Computed values

PBEsol run on Pa2AlGe5 (P4/mmm, #123) finished: room-temperature resistivity = 10 μΩ-cm
r²SCAN run on wittichenite-type Cu3SbS3 finished: bulk modulus = 43.1 GPa
r2SCAN+SOC run on BaLaCuTe2Se (Cmcm, #63), holes (remark: The undoped crystal's own electrons and holes change the coefficient by 10 μV/K or more up to 10¹⁸ per cm³ at 900 K, and the second set's often at heavier doping and lower temperature too. Those values hang on the gap, and on giving electrons and holes the same relaxation time. r2SCAN usually makes a gap too narrow. HSE06 gives these bands a gap of 1.22 eV) finished: Seebeck coefficient at 600 K and a carrier concentration of 1e+18 cm⁻³ = 587 μV/K, Seebeck coefficient at 600 K and a carrier concentration of 1e+19 cm⁻³ = 391 μV/K, Seebeck coefficient at 600 K and a carrier concentration of 1e+20 cm⁻³ = 210 μV/K, Seebeck coefficient at 600 K and a carrier concentration of 1e+21 cm⁻³ = 79 μV/K
r²SCAN run on Ga2AlNP2 (I-4m2, #119) finished: calculated band gap = 1.1 eV
r²SCAN run on YCuZnP2 (P3m1, #156), temperature: 300 K finished: κ-weighted median phonon group velocity for transport along the least conductive direction = 2.1 km s⁻¹, median lifetime of the phonons responsible for heat conduction along the hardest heat-flow direction = 17 ps
r²SCAN run on Li4NiPdCu2H12 (R-3m) finished: magnetization M = 0.0 μB/atom
r²SCAN run on Zr3NiO (Cmcm), at 600 K (remark: metallic, and in good metals electrons carry most of the heat; by r2SCAN, their part is 11 W/(m K) at 300 K; the lattice part leaves out scattering by electrons, so may be too high) finished: single-grain lattice thermal conductivity κ_l (a axis, 100 nm grain) = 3.5 W/m-K, lattice contribution to the thermal conductivity along b within one grain of size 100 nm = 2.2 W/m-K, phonon thermal conductivity in the c direction inside one 100 nm grain = 2.8 W/m-K
evGW0 run on RbBaVS4 (P2_1/m, #11) finished: calculated band gap = 3.4 eV
r²SCAN run on a-HfO2–MoZr interface (remark: a learned potential made the glass; this method failed a lab check: effective work function on HfO₂) finished: Φ_m,eff = 3.565 eV
r²SCAN run on Cs2(H3PO4)(SeO4) (P2_1/c, #14) finished: shear modulus of elasticity = 7.2 GPa, Young's modulus (Y) = 19.3 GPa, Poisson's ratio ν = 0.34, D_calc = 3.42 g/cm3, bulk modulus = 20.2 GPa, A_U = 3.9
r²SCAN run on LuPt2Si2 (I4/mmm, #139) finished: E_f = -1.0 eV atom⁻¹
r2SCAN+SOC run on BaAg2SiSe4 (I-42m) (remark: The undoped crystal's own electrons and holes change the coefficient by 10 μV/K or more up to 10¹⁸ per cm³ at 900 K, and the second set's often at heavier doping and lower temperature too. Those values hang on the gap, and on giving electrons and holes the same relaxation time. r2SCAN usually makes a gap too narrow. HSE06 gives these bands a gap of 1.21 eV) finished: undoped electrical conductivity over relaxation time along the a axis at 600 K = 0.0029 ×10¹⁸ per Ω m s, undoped electrical conductivity over relaxation time along the a axis at 900 K = 0.052 ×10¹⁸ per Ω m s, undoped electrical conductivity over relaxation time along the c axis at 600 K = 0.0016 ×10¹⁸ per Ω m s, undoped electrical conductivity over relaxation time along the c axis at 900 K = 0.028 ×10¹⁸ per Ω m s
r²SCAN run on BaZnMo2O8 (P-3m1, #164) finished: Mo–O nearest-neighbor distance = 1.75 Å, Zn–O nearest-neighbor distance = 2.06 Å, Ba–O nearest-neighbor distance = 2.79 Å
r2SCAN+U run on MnGaTaO6 (P4_2nm, #102) finished: Mn spin moment magnitude (with SOC) = 2.61 μ_B
MS-PBEl run on B2 PdAl (Pm-3m), +0.8% biaxial strain in the (001) plane (remark: doubtful: the k-mesh, or the interpolation on it, may be too coarse) finished: volume = 14 Å³ per atom
r²SCAN run on Y3AlN (Pm-3m, #221), neutral V_{Y}, yttrium-rich environment finished: unrelaxed E_form = 2.84 eV
r2SCAN+SOC run on CaSeO4 (Cmce, #64), holes finished: maximum power factor divided by relaxation time at 300 K = 12 ×10¹⁰ W/(m K² s), maximum power factor divided by relaxation time at 600 K = 18 ×10¹⁰ W/(m K² s), maximum power factor divided by relaxation time at 900 K = 19 ×10¹⁰ W/(m K² s)
r2SCAN with HSE06 band edges run on YVO4 (Cmcm, #63), Co_{Y} finished: N_unpaired (q = +2) = 2, N_unpaired (q = 0) = 4, N_unpaired (q = -1) = 3, N_unpaired (q = -2) = 2
r2SCAN+rVV10 run on H2SeO3 (P2_12_12_1, #19) finished: effective mass of electrons = 1.50 mₑ
r2SCAN+rVV10 run on C18H16N14O2Zn (P-1) finished: stiffness matrix element C24 = 31.0 GPa, stiffness matrix element C25 = 7.4 GPa, stiffness matrix element C26 = -1.5 GPa, stiffness matrix element C34 = 30.4 GPa, stiffness matrix element C35 = 12.1 GPa, stiffness matrix element C36 = 6.6 GPa
r2SCAN+rVV10 run on hexagonal WSe2(0001)/rhombohedral Sb2Te3(0001) interface finished: separation work = 0.28 J/m^2, shortest interatomic distance across the interface = 3.65 Å, interfacial dipole energy = -0.01 eV
PET-OMAD-S (machine-learned potential) run on Y2SnS (R-3m, #166) finished: stiffness matrix element C44 = 55.27 GPa, Poisson's ratio ν_H in the Hill approximation = 0.336, polycrystalline P-wave velocity = 4.439 km s⁻¹, transverse acoustic velocity v_T in polycrystalline form = 2.205 km s⁻¹, Debye temperature Θ_D from the average sound velocity = 256.1 K
r²SCAN run on CdAlIO6 (P-31c, #163) finished: O NQCC (absolute value) = 8.53 MHz, highest zero-field quadrupole resonance frequency of the O nuclei = 2.46 MHz
HSE06 run on Sr3(BO3)P (P6_3/mmc, #194), P_{O} finished: ε(3+/+) − E_v = 0.47 eV, E_c − ε(3+/+) = 2.43 eV, ε(+/-) − E_v = 1.70 eV, E_c − ε(+/-) = 1.21 eV